[Hartree-Fock+SOC] KIrO2 (P-3m1): volume of the conventional unit cell = 54.62 Å³, number of atoms in the cell = 4, volume per atom = 13.65 Å³
[rVV10] α-BeCl2 (Ibam): unit-cell volume = 259.6 Å³, number of formula units Z = 4
[SOGGA] Ag2GeMoN4 (I-4): unit cell volume = 210.7 Å³, number of atoms in the cell = 16
[DFT-PBEsol] Ga2Al2S2TeSe3 (P1): volume of the unit cell = 247.7 Å³, number of atoms in the cell = 10
[r2SCAN+rVV10] ScSiSe3 (P-31m): cell volume V (10 atoms) = 243.9 Å³
[DFT-r2SCAN] Mg4HgS2Te3 (Cm): unit cell volume = 586.3 Å³, number of formula units Z = 2
[DFT-PBEsol] Ga2In2B2AsSb5 (Pmm2): cell volume (Z = 1) = 304.4 Å³
[r2SCAN+rVV10] Li2GeO3 (Cmc2_1): cell volume (24 atoms) = 250.3 Å³
[MACE-MPA-0 (machine-learned potential)] Li2BiNbO6 (R-3): volume of the conventional unit cell (hexagonal axes) = 357.0 Å³, number of atoms in the cell = 30
[r2SCAN+U] Zn2CrV3O8 (R-3): unit cell volume (hexagonal axes, 42 atoms) = 443.1 Å³, volume per atom = 10.55 Å³
[DFT-r2SCAN] Ti2Ga5Ge (P4/mmm): unit cell volume = 123.8 Å³, number of atoms in the cell = 8
[DFT-r2SCAN] CaLaCuO4 (I4mm): conventional cell volume (Z = 2) = 174.9 Å³
[DFT-r2SCAN] KSnAs (P63mc): unit cell volume (6 atoms) = 189.8 Å³, volume per atom = 31.63 Å³
[DFT-r2SCAN] rock salt LaSb: conventional cell volume (8 atoms) = 282.7 Å³
[DFT-r2SCAN] Sr8Zr6TaMoO24 (P-1): volume of the conventional unit cell = 548.0 Å³, number of atoms in the cell = 40, volume per atom = 13.70 Å³
[EAM (force field)] Ni2PtCo (P4/mmm): cell volume = 46.33 Å³, number of atoms in the cell = 4, volume per atom = 11.58 Å³